DFT results

compound & space group & case & method & remark & result \\
\hline
GeSeTe & P21/m & - & HSE06 & doubtful: it includes the strain energy of another functional's geometry & ΔE$_{f}$ -0.08 eV/atom \\
AgInP2O7 & P21/c & (001) surface, ending in half a plane of In over Ag, O, 2 O, 2 O, O, O, P, P, P, P, O, O, 2 O, 2 O, O, Ag, 2 In and Ag, from the bulk band edges & HSE06 & - & surface electron affinity χ 4.25 eV \\
YCu2Si2 & I4/mmm & (101) surface, ending in half a plane of Y over Cu & r2SCAN & - & displacement of surface yttrium atoms away from the middle of the slab -0.28 angstrom \\
Bi$_{3}$In$_{5}$Se$_{12}$ & #230 & - & HSE06+D3 & - & ΔE$_{f}$ -0.47 eV/atom \\
elpasolite Cs$_{2}$KEuCl$_{6}$ & - & - & HSE06 & - & theoretical energy band gap 2.75 eV \\
CaMg4Pd2 & P42/mnm & - & r2SCAN & - & Mg–Pd nearest-neighbor distance 2.72 angstrom; Ca–Pd nearest-neighbor distance 3.09 angstrom \\
Ca3Pt2Cu & Pnma & - & r2SCAN & - & V/N 22.9 Å³/atom \\
GaAl$_{3}$AsSb$_{3}$ & #156 & under uniaxial strain of +1.2% in the [0001] direction & revM06 & - & theoretical lowest direct band-gap energy E$_{dir}$ 1.652 eV; strain energy 0.793 meV/atom; stress along the uniaxial loading direction (positive for tension) 1.031 GPa \\
barium tungsten oxide & #14 & - & r2SCAN & - & upper limit of the phonon spectrum 927 cm⁻¹; phonon band centre 349 cm⁻¹; Debye temperature θ$_{D}$ from the average phonon frequency 669 K; width of the widest forbidden frequency range between phonon bands 45 cm⁻¹; ZPE 64.9 meV/atom; c$_{V}$(298 K) 0.298 J/g·K \\
stannic sulfide & #166 & - & r2SCAN+rVV10 & - & average linear thermal expansion coefficient at 100 K 7.4 ×10⁻⁶ K⁻¹; average linear thermal expansion coefficient at 200 K 10.3 ×10⁻⁶ K⁻¹; average linear thermal expansion coefficient at room temperature 11.2 ×10⁻⁶ K⁻¹; average linear thermal expansion coefficient at 400 K 11.6 ×10⁻⁶ K⁻¹; average linear thermal expansion coefficient at 500 K 11.8 ×10⁻⁶ K⁻¹; average linear thermal expansion coefficient at 700 K 11.9 ×10⁻⁶ K⁻¹ \\
Ru$_{7}$Si$_{8}$ & #146 & - & r2SCAN & - & magnetization M 0.00 Bohr magnetons per atom \\
Sc$_{2}$MgCu$_{2}$ & #127 & (201) slab & r2SCAN & - & electron work function 3.54 eV \\
AlAsNi4Pd & P4/mmm & - & r2SCAN & metallic, and in good metals electrons carry most of the heat & bulk-to-shear modulus ratio 2.13; longitudinal elastic wave velocity (v$_{l}$) 6.01 km s⁻¹; transverse acoustic velocity 3.23 km s⁻¹; v$_{m}$ 3.61 km s⁻¹; Debye temperature 462 K; minimum phonon thermal conductivity 1.3 W m⁻¹ K⁻¹ \\
ScZrS$_{3}$ & #188 & - & r2SCAN & - & ρλ along the worst axis 90.2 ×10⁻¹⁶ Ω m² \\
C$_{30}$H$_{28}$Cl$_{2}$N$_{4}$O$_{2}$Pt & #2 & - & HSE06 & - & theoretical direct band gap 3.61 eV; theoretical band gap including spin-orbit coupling 3.37 eV; theoretical smallest direct gap including spin–orbit coupling (SOC) 3.40 eV \\
Sc3PdGa5 & P-62m & - & r2SCAN & - & B$_{0}$ 106 GPa \\